Computed values

* TiSb in No. 198: TM unit cell volume (Z = 4) 152.6 Å³